{"compound": "ordered BaSe0.25Te0.75", "space_group": "#65", "method": "DFT-PBEsol", "lowest optical phonon frequency at Γ (imaginary shown as negative) [cm^-1]": 42.68}
{"compound": "WPtCuZn", "space_group": "F-43m", "method": "GAM", "lowest optical phonon frequency at Γ (imaginary shown as negative) [cm^-1]": 131.2}